First-principles data

Crystal, Space group, Method, Result
Ag4ZnGa4, "I4/mmm, tetragonal", r2SCAN, energy above the convex hull 83 meV atom⁻¹; E_coh per atom 2.64 eV/atom; total DOS at the Fermi energy 0.27 per eV per atom; γ_band 5.67 mJ/(mol K²); mass density 8.55 g/cm^3
Mg3Co2Ga, "Fd-3m, cubic", r2SCAN, energy above the convex hull 52 meV atom⁻¹; E_coh per atom 2.97 eV/atom; total DOS at the Fermi energy 0.40 per eV per atom; γ_band 5.58 mJ/(mol K²); mass density 4.53 g/cm^3
Ti11Co4In9, Cmmm, r2SCAN, energy above the convex hull 26 meV atom⁻¹; E_coh per atom 4.12 eV/atom; total DOS at the Fermi energy 0.42 per eV per atom; γ_band 24.0 mJ/(mol K²); mass density 7.22 g/cm^3
V2ZnAl, "P4/mmm, tetragonal", r2SCAN, energy above the convex hull 0.0 meV atom⁻¹; E_coh per atom 3.87 eV/atom; total DOS at the Fermi energy 0.31 per eV per atom; γ_band 2.96 mJ/(mol K²); mass density 5.68 g/cm^3
NaAg4Br6, "Amm2, orthorhombic", r2SCAN+rVV10, energy above the convex hull 20 meV atom⁻¹; E_coh per atom 2.71 eV/atom; total DOS at the Fermi energy 0.43 per eV per atom; γ_band 11.1 mJ/(mol K²); mass density 5.64 g/cm^3
RhIr7, "Fm-3m, cubic", r2SCAN, energy above the convex hull 3 meV atom⁻¹; E_coh per atom 6.92 eV/atom; total DOS at the Fermi energy 0.92 per eV per atom; γ_band 17.36 mJ/(mol K²); mass density 21.25 g/cm^3; formation enthalpy with spin-orbit coupling -0.017 eV/atom
Ba6Ag3Ge5, "Cm, monoclinic", r2SCAN, energy above the convex hull 27 meV atom⁻¹; E_coh per atom 3.43 eV/atom; total DOS at the Fermi energy 0.29 per eV per atom; γ_band 9.5 mJ/(mol K²); mass density 5.82 g/cm^3
Sc3MgN, Pm, r2SCAN, energy above the convex hull 74 meV atom⁻¹; E_coh per atom 4.54 eV/atom; total DOS at the Fermi energy 0.64 per eV per atom; γ_band 7.50 mJ/(mol K²); mass density 3.01 g/cm^3
LaYAu, "Amm2, orthorhombic", r2SCAN, energy above the convex hull 46 meV atom⁻¹; E_coh per atom 4.45 eV/atom; total DOS at the Fermi energy 0.78 per eV per atom; γ_band 5.52 mJ/(mol K²); mass density 8.11 g/cm^3; formation enthalpy with spin-orbit coupling -0.656 eV/atom
Hf2In3, "P4/m, tetragonal", r2SCAN, energy above the convex hull 3 meV atom⁻¹; E_coh per atom 4.24 eV/atom; total DOS at the Fermi energy 0.47 per eV per atom; γ_band 5.60 mJ/(mol K²); mass density 10.77 g/cm^3; formation enthalpy with spin-orbit coupling -0.254 eV/atom
Sr2MgZn3Al4, "P-4m2, tetragonal", r2SCAN, energy above the convex hull 50 meV atom⁻¹; E_coh per atom 2.65 eV/atom; total DOS at the Fermi energy 0.42 per eV per atom; γ_band 9.9 mJ/(mol K²); mass density 3.87 g/cm^3
Sc3AgN, "Imma, orthorhombic", r2SCAN, energy above the convex hull 0.0 meV atom⁻¹; E_coh per atom 4.97 eV/atom; total DOS at the Fermi energy 0.84 per eV per atom; γ_band 9.85 mJ/(mol K²); mass density 4.97 g/cm^3